DFT results

| crystal | space group | method | remark | highest-frequency Γ mode without LO–TO splitting [cm⁻¹] |
|---|---|---|---|---|
| MoBa3O6 | C2/m | PET-MAD-S 1.6 (machine-learned potential) | without LO-TO splitting | 762 |